DFT results

When SrAl₂Te₂Se₂ in Cccm (temperature: 600 K) is calculated with r2SCAN+rVV10, the 50% thermal conductivity accumulation frequency at 100 nm grain size is 42 1/cm and the 90% thermal conductivity accumulation frequency at 100 nm grain size is 336 1/cm.